Crystal; Symmetry; System; Functional; Remark; Result
Cd₂SnSiAs₄; I4̄2m, #121; -; PBEsol+D3(BJ); -; density of states within about 0.2 eV of the Fermi level 0.122 states/eV per atom
MoN (molybdenum mononitride); P6₃/mmc, #194; (112̄0)-plane biaxial strain: +2.4%, cell clamped out of plane; HSE; -; "density of states within about 0.2 eV of the Fermi level 0.295 states/eV per atom; energy relative to the unstrained cell 32.96 meV/atom; mean in-plane stress, positive in tension 21.21 GPa"
sodium copper lanthanum arsenide NaCu₂LaAs₂; P3̄m1, #164; keeping the NaCu₂LaP₂ lattice; optB88-vdW; -; density of states within about 0.2 eV of the Fermi level 0.143 states/eV per atom
vanadium cobalt germanide VCoGe; P6₃/mmc, #194; -; GGA-PBEsol; doubtful: the average over energy may be far from the value at the Fermi level itself, and can even change the other way; density of states within about 0.2 eV of the Fermi level 1.032 states/eV per atom